First-principles data

Compound	Space group	Theory	Undoped conductivity over relaxation time (a, 300 K) [×10¹⁸ per Ω m s]	Undoped conductivity over relaxation time (a, 600 K) [×10¹⁸ per Ω m s]	Undoped conductivity over relaxation time (a, 900 K) [×10¹⁸ per Ω m s]	Undoped conductivity over relaxation time (c, 300 K) [×10¹⁸ per Ω m s]	Undoped conductivity over relaxation time (c, 600 K) [×10¹⁸ per Ω m s]	Undoped conductivity over relaxation time (c, 900 K) [×10¹⁸ per Ω m s]
BiAlAsO6	P-31c	HSE06+SOC	86	110	120	190	220	240